HSE06 hybrid DFT predicts that MoPt2Au2 (P-3m1) (+2% uniaxial strain along [1-100]) has a calculated E_g of 0.00 eV.
DFT (PBEsol) gives ordered Ba0.25Sr0.25Ca0.5Se2 (No. 89) (lattice fixed to that of BaSrCa2Te8) a hole effective mass (harmonic mean over directions) of 0.507 m₀.
HISS predicts that RhPt (No. 141) has a near-Fermi-level density of states (DOS, window half-width ≈ 0.2 eV) of 1.012 states/eV per atom and an average electron speed at the Fermi level of 4.835 10⁵ m/s.
r2SCAN+rVV10 with HSE06 band edges gives a vacancy on the Se sublattice (V_{Se}) in Ra2SrSe3 (No. 164) (Wyckoff 2d, x = 1/3, y = 2/3, z = 0.85) (remark: further charges may be stable) a no. of unpaired electrons for defect charge +2 of 0.00, a no. of unpaired electrons for defect charge +1 of 1 and a no. of unpaired electrons for defect charge 0 of 0.00.
PET-MAD-S 1.6 (machine-learned potential) predicts that TiSi3C4 (P3m1) has a cell volume per atom of 11.0 Å³/atom.
r2SCAN meta-GGA gives Ba2Bi2O5 (No. 123) a cell volume per atom of 18.1 Å³/atom.
r2SCAN+rVV10 gives Tl3Bi2NpSe6 (No. 12) a conduction-band density-of-states effective mass of 0.27 m₀, an effective density of states at the conduction band edge at 300 K of 3.5e+18 cm⁻³, an energy separation to the next conduction band of the same spin of 0.74 eV, a hole effective mass m_h* of 4.7 m₀, an effective hole mass for density of states calculations of 4.2 m₀ and an effective density of states for holes at T = 300 K of 2.2e+20 cm⁻³.
r2SCAN+rVV10 predicts that Cs2PuI2Br4 (I4/mmm) has a calculated E_g of 0.76 eV.
r2SCAN meta-GGA predicts that a (100)-oriented rock salt YN surface (No. 225) has a surface ionization energy of 3.32 eV.
HSE06 hybrid DFT gives a H interstitial defect (H_{i}) in Cu2HgO4 (No. 88) a (+/0) donor level above the valence band of 1.23 eV and a (+/0) donor level below the conduction band of 0.38 eV.
DFT (PBEsol) predicts that HgTlInSnBr4 (No. 8) has a v_t (polycrystal) of 1.102 km s⁻¹ and a Θ_D (elastic) of 116.9 K.
r2SCAN with HSE06 band edges predicts that a N substitutional on Sb (N_{Sb}) in Zr2Pt2GaSb (No. 122) (Δμ at the growth limit of lowest defect ΔH_f) has a formation energy ΔE_f with the Fermi level at the center of the bandgap of 5.34 eV.
HSE06 hybrid DFT gives a (111)-oriented CrWO4 surface (No. 65) (outermost layer 2 O, subsurface CrW, from the bulk band edges) a surface ionization energy of 5.24 eV.
r2SCAN meta-GGA predicts that the (001) surface of Ti2Ni2GaSb (I-42d) (ending in half a plane of Ni over Ti, from the bulk band edges) has a surface electron affinity of 3.85 eV.
r2SCAN meta-GGA gives In12Sn3Bi (No. 123) a hyperbolic window width of 0.00 eV and an avg. Im ε_inter for λ from 800 to 2500 nm of 64.
r2SCAN meta-GGA predicts that La6BiO12 (R-3) has a zz component of the La electric-field-gradient tensor in its principal axis system of -10.5 ×10²¹ V/m², a quadrupole asymmetry parameter for lanthanum of 0.88, a size of the La NMR quadrupolar coupling C_Q of 52.3 MHz, a highest La NQR frequency of 10.3 MHz, a zz component of the Bi electric-field-gradient tensor in its principal axis system of 16.6 ×10²¹ V/m² and a quadrupole asymmetry parameter for bismuth of 0.00.